| Compound | Symmetry | Functional | Remark | Result |
|---|---|---|---|---|
| tetragonal V2Co2Rh | P4/mbm | DFT (r2SCAN) | - | magnetic moment 0.00 μB/formula unit |
| Na2MnTeO6 | R3 | r2SCAN+U | the magnetic order is undecided | magnetic moment per formula unit 3.0 μB |
| orthorhombic NaNb2O4 | Pbcm | DFT (r2SCAN) | the magnetic order is undecided | total magnetic moment 0.49 μB per formula unit |
| cubic Mn8Co4Si3Ge | P-43m | DFT (r2SCAN) | doubtful; another spin order may be lower | total spin moment 12.0 μB/formula unit |
| orthorhombic MnFeIrSn | Pmmm | PBEsol+SOC | another spin order may be lower | total magnetic moment 5.64 μB per formula unit |
| triclinic Ag8Hg3Ge4WTe8S8 | P1 | r2SCAN+rVV10 | - | magnetic moment per formula unit 0.00 μB |
| Rh3Pt4Zn2 | C2/m | DFT (r2SCAN) | - | magnetic moment 0.57 μB/formula unit |
| orthorhombic CoNi2Zn2P2S2 | Amm2 | r2SCAN+rVV10 | the magnetic order is undecided | magnetic moment 0.00 μB per formula unit |